DFT results

formula & space group & case & theory & remark & result & observed \\
\hline
hexagonal HfNi$_3$ & P6$_3$/mmc, no. 194 & - & DFT-r2SCAN & - & ħω_p (intraband, unscreened) 2.45 eV; minimum unscreened plasma energy over polarizations 2.18 eV; lowest plasmon frequency 10.63 eV; solar absorptance α$_s$ (opaque) 41 %; visible transmittance T$_{vis}$ at a film thickness of 10 nm 15 %; hyperbolic bandwidth 0.00 eV & - \\
Th2Cu2Sn & P4/mbm & - & r²SCAN+rVV10 & - & computed energy gap 0.0 eV & - \\
YbZn2 & Imma & - & DFT-r2SCAN & - & spectral reflectance R(λ) at 450 nm 62 %; spectral reflectance R(λ) at 550 nm 69 %; spectral reflectance R(λ) at 633 nm 67 %; spectral reflectance R(λ) at 650 nm 67 % & - \\
beta-silicon nitride & - & complex formed by a Mg-on-Si substitution and a B-on-Si substitution & PBE0 & - & pairing energy ((B$_{Si}$–Mg$_{Si}$)$^{×}$ from B$_{Si}^{×}$ + Mg$_{Si}^{×}$, positive means attraction) 0.97 eV; pairing energy ((B$_{Si}$–Mg$_{Si}$)′′ from B$_{Si}$′ + Mg$_{Si}$′, positive means attraction) 0.16 eV; pairing energy ((B$_{Si}$–Mg$_{Si}$)′′′ from B$_{Si}$′ + Mg$_{Si}$′′, positive means attraction) -1.09 eV & - \\
orthorhombic CuKLu$_2$S$_4$ & Cmcm, no. 63 & - & DFT-r2SCAN & - & B$_0$ 61 GPa & - \\
Na2HgO2 & I4/mmm & - & DFT-HSE06 & - & computed energy gap 2.9 eV & - \\
NiCoCrO4 & P4122 & - & r²SCAN+U & - & rms thermal displacement of O atoms parallel to c at 298 K 0.070 Å; 298 K rms displacement ⟨u_⊥c²⟩^(1/2) of oxygen atoms 0.071 Å & - \\
C$_2$GeTi$_3$ MAX phase & - & - & DFT-PBE & - & elastic modulus C$_{33}$ 324 GPa; elastic modulus C$_{44}$ 130 GPa; elastic modulus C$_{66}$ 131 GPa & - \\
m-hafnia & - & complex formed by a Sc-on-Hf substitution and a Lu-on-Hf substitution & DFT-HSE06 & - & pairing energy (E$_F$ = E$_v$ + E$_g$/2, positive means attraction) -0.17 eV; pairing energy (n-type limit, E$_F$ = E$_c$, positive means attraction) -0.17 eV; pairing energy (neutral defects, positive means attraction) 0.68 eV & - \\
monoclinic Cs$_{12}$O$_3$Te$_2$ & P2$_1$/m, no. 11 & - & r²SCAN+rVV10 & - & cell volume per atom 49 Å3/atom & - \\
hexagonal B$_3$Ir$_2$ & P6$_3$/mmc, no. 194 & - & DFT-r2SCAN & - & B$_0$ 301 GPa & - \\
triclinic B$_4$F$_2$O$_6$Sr & P$\bar{1}$, no. 2 & - & DFT-r2SCAN & - & high-frequency dielectric constant 2.24; ionic part of the relative permittivity 2.49; real part of the refractive index 1.50; double refraction 0.125; R (below E$_g$) 0.040; electronic contribution to the polarizability 11.1 Å³ per formula unit & - \\
hexagonal Ca$_3$Si$_5$ & P$\bar{6}$2m, no. 189 & - & r²SCAN+D3(BJ) & - & formation enthalpy -0.5 eV per atom & - \\
monoclinic Pd$_2$Pt$_5$Rh$_5$ & C2/m, no. 12 & - & DFT-r2SCAN & - & magnetic moment per atom 0.6 μ_B/atom & - \\
orthorhombic AgY$_6$Zn$_5$ & Cmmm, no. 65 & - & DFT-r2SCAN & - & shear modulus of elasticity 35.3 GPa; Young modulus 89.9 GPa; ν 0.27; density 5.86 g/cm^3; B 66.4 GPa; universal elastic anisotropy index 0.44 & - \\
Sr2Pt4BiSb3 & P-4m2 & - & DFT-r2SCAN & - & CIE 1976 lightness 77; redness (a*) -3; CIELAB b* 19; chroma (C*$_{ab}$) 19 & - \\
I4/mcm Nb5Si3(100) on I-42m Cu2ZnGeS4(001) & - & - & r²SCAN+rVV10 & this method failed a lab check: work of separation & work per unit area to separate the interface into two free surfaces 2.85 J/m2 & - \\
rhombohedral CdMgO$_2$ & R$\bar{3}$m, no. 166 & - & perturbation theory (r²SCAN) & - & electronic relative permittivity ε$_{el}$ provided to AMSET 4.2 & - \\
α-silver gallium oxide & R$\bar{3}$m, no. 166 & - & DFT-HSE06 & - & computed energy gap 2.0 eV & band gap = 2.4 eV (α) \\
hexagonal CsLaO$_2$ & P6$_3$/mmc, no. 194 & - & DFT-PBEsol & - & lowest ω$_{opt}$(Γ) (< 0 if imaginary) 32.95 cm^-1; mean electronic dielectric constant ε$_∞$ 4.237; n$_{avg}$ (long-wavelength limit, mean over directions) 2.058; birefringence n$_∥$ − n$_⊥$ relative to the optic axis -0.080 & - \\
orthorhombic SiTe (silicon monotelluride) & Cmc2$_1$, no. 36 & - & HSE06+D3 & - & magnetic moment per atom 0.0 μ_B/atom & - \\
orthorhombic La$_5$RuSn$_2$ & Pbam, no. 55 & Sn-119 Mossbauer data & DFT-r2SCAN & - & δ$_{IS}$ (Sn, rel. to CaSnO$_3$ or SnO$_2$) 1.87 mm/s; Sn Mössbauer ΔE$_Q$ -0.49 mm/s; EFG V$_{zz}$ (Sn) 5.84 ×10²¹ V/m²; EFG asymmetry parameter η at the Sn site 0.11 & - \\
orthorhombic Ca$_3$S$_2$SrTe$_2$ & Cmmm, no. 65 & - & DFT-r2SCAN & - & formation enthalpy -2.1 eV per atom & - \\
trigonal Cu$_2$InO$_4$Sc & P$\bar{3}$m1, no. 164 & Mg-on-Sc substitution, in the growth limit that most favours this defect & r²SCAN with HSE06 band edges & further charges may be stable & charge-state 0 formation energy (E$_F$ at the VB maximum) 0.97 eV; charge-state -1 formation energy (E$_F$ at the VB maximum) 1.31 eV & - \\
monoclinic Br$_3$CsInLi & P2$_1$/m, no. 11 & - & r²SCAN+rVV10 & - & cell volume per atom 38 Å3/atom & - \\
orthorhombic Ga$_3$In$_2$NO$_6$ & Imm2, no. 44 & - & DFT-r2SCAN & - & LTC in the direction of easiest heat flow at 300 K from the phonon Boltzmann equation at the r2SCAN level 35.84 W/m-K & - \\
orthorhombic BaN$_8$OSi$_6$ & Imm2, no. 44 & missing Ba atom & DD-RSH-CAM & - & double acceptor level (-/2-) above E$_v$ 2.13 eV; double acceptor level (-/2-) below E$_c$ 4.59 eV & - \\
orthorhombic As$_3$LaO$_9$ & Cmcm, no. 63 & - & DFT-r2SCAN & - & formation enthalpy -1.8 eV per atom & - \\
tetragonal La$_2$Nb$_2$O$_5$S$_2$ & I4/mmm, no. 139 & - & DFT-r2SCAN & - & shear modulus of elasticity 54.8 GPa; Young modulus 144 GPa; ν 0.32; density 5.34 g/cm^3; B 128 GPa; universal elastic anisotropy index 0.95 & - \\
trigonal GeMgO$_6$Sc$_2$ & P$\bar{3}$m1, no. 164 & ε$_{biax}$ = +1.6% in the (0001) plane, all other strains zero & DFT-r2SCAN & - & lowest ω$_{opt}$(Γ) (< 0 if imaginary) 55.94 cm^-1 & - \\
HfIr4Zn2Ga & P4/mmm & 193Ir Mössbauer spectrum & DFT-r2SCAN & - & Ir isomer shift relative to Ir metal -0.65 mm/s & - \\
MAX-phase niobium gallium carbide & - & +1.5% isotropic strain within the (0001) plane & DFT-r2SCAN & - & computed energy gap 0.0 eV & - \\